KTlBeBr4 (space group P21/m, No. 11) was studied in r2SCAN+rVV10, where its field gradient Vzz (Be) equals 0.048 ×10²¹ V/m², its field gradient's asymmetry (Be) equals 0.57, its quadrupole coupling size (Be) equals 0.062 MHz and its highest NQR line (Be) equals 0.032 MHz.
YPd2B2C (yttrium palladium borocarbide) (space group I4/mmm, No. 139) was studied in r2SCAN, where its field gradient Vzz (C) equals -2.94 ×10²¹ V/m² and its field gradient's asymmetry (C) equals 0.00.
LiCaRhF6 (space group P-31c, No. 163) was studied in r2SCAN, where its field gradient Vzz (Li) equals -0.024 ×10²¹ V/m², its field gradient's asymmetry (Li) equals 0.00, its quadrupole coupling size (Li) equals 0.023 MHz, its highest NQR line (Li) equals 0.012 MHz, its field gradient Vzz (Ca) equals -1.25 ×10²¹ V/m² and its field gradient's asymmetry (Ca) equals 0.00.
CaLa2BiN (space group P4/mmm, No. 123) was studied in r2SCAN+rVV10, where its field gradient Vzz (N) equals 2.86 ×10²¹ V/m², its field gradient's asymmetry (N) equals 0.00, its quadrupole coupling size (N) equals 1.41 MHz and its highest NQR line (N) equals 1.06 MHz.
Within r2SCAN, Y3Co2In (space group P4/mmm, No. 123) is found to have a field gradient Vzz (Co) of 1.59 ×10²¹ V/m², a field gradient's asymmetry (Co) of 0.00, a quadrupole coupling size (Co) of 16.1 MHz, a highest NQR line (Co) of 3.45 MHz, a field gradient Vzz (In) of -9.13 ×10²¹ V/m² and a field gradient's asymmetry (In) of 0.00.
Within r2SCAN, Hf2TiInN (space group P4/mmm) is found to have a field gradient Vzz (Hf) of -31.0 ×10²¹ V/m², a field gradient's asymmetry (Hf) of 0.00, a quadrupole coupling size (Hf) of 2524 MHz, a highest NQR line (Hf) of 541 MHz, a field gradient Vzz (Ti) of -9.17 ×10²¹ V/m² and a field gradient's asymmetry (Ti) of 0.00.
Cs2WBr2Cl4 (space group I4/mmm, No. 139) was studied in r2SCAN+U+rVV10, where its field gradient Vzz (Br) equals 27.9 ×10²¹ V/m², its field gradient's asymmetry (Br) equals 0.00, its quadrupole coupling size (Br) equals 209 MHz, its highest NQR line (Br) equals 104 MHz, its field gradient Vzz (Cl) equals 11.5 ×10²¹ V/m² and its field gradient's asymmetry (Cl) equals 0.50.
Within r2SCAN+U, RbNpVO6 (space group C2, No. 5) is found to have a field gradient Vzz (Rb) of -2.96 ×10²¹ V/m², a field gradient's asymmetry (Rb) of 0.56, a quadrupole coupling size (Rb) of 9.56 MHz, a highest NQR line (Rb) of 5.02 MHz, a field gradient Vzz (V) of 5.88 ×10²¹ V/m² and a field gradient's asymmetry (V) of 0.48.